DFT results

1. perovskite LaNiO₃ [R3̄c]: r2SCAN meta-GGA middle principal plasma frequency normalised by the highest 0.97, solar absorptance of a flat surface 70 %, luminous transmittance in daylight (200 nm film) 0.00 %, quasi-static Q_LSPR (−ε1/ε2) at 555 nm 0.00, reflectance R at λ = 555 nm 24 %, ΔR between polarizations at 555 nm 3 points
2. vacancy-ordered double perovskite cesium tin(IV) iodide, conduction electrons: r2SCAN + SOC (remark: The undoped crystal's own electrons and holes change the coefficient by 10 μV/K or more up to 10¹⁸ per cm³ at 300 K, up to 10¹⁹ at 600 K and up to 10¹⁹ at 900 K, and the second set's often at heavier doping and lower temperature too. Those values hang on the gap, and on giving electrons and holes the same relaxation time. r2SCAN usually makes a gap too narrow. HSE06 gives these bands a gap of 0.64 eV) thermoelectric power at 600 K and a carrier density of 1e+18 cm⁻³ -133 μV/K, thermoelectric power at 600 K and a carrier density of 1e+19 cm⁻³ -183 μV/K, thermoelectric power at 600 K and a carrier density of 1e+20 cm⁻³ -84 μV/K
3. glassy Hf–Te–O (3.3 at.% Hf, 30 at.% Te and 66.7 at.% O): r2SCAN+rVV10 (remark: a learned potential made the glass) harmonic heat capacity at 500 K 0.410 J g⁻¹ K⁻¹, harmonic heat capacity at 600 K 0.422 J g⁻¹ K⁻¹
4. Bi₃Ga₅O₁₂ [Ia3̄d]: r2SCAN meta-GGA nearest-neighbour bond length d(Ga–O) 1.86 Å, nearest-neighbour bond length d(Bi–O) 2.43 Å
5. SrInMoF₆ [P3̄1c]: r2SCAN+U electric field gradient Vzz at F 7.00 ×10²¹ V/m², ηQ(F) 0.28
6. VPt₃ [Pm3̄m], [001] axis strained uniaxially by -1.5%: MEAM (force field) E(ε) − E(0) 1.624 meV atom⁻¹, uniaxial stress (tension positive) -2.589 GPa
7. Mo₂FeNi₃ [P6₃/mmc]: r2SCAN meta-GGA volume-normalised absorption cross-section of a small spherical particle in water over 400–700 nm 8.4 μm²/μm³, volume-normalised absorption cross-section of a small spherical particle in water over 700–1350 nm 2.6 μm²/μm³
8. MgCdO2 [R3m]: RPA@r2SCAN ΔE relative to R3̄m 93.31 meV atom⁻¹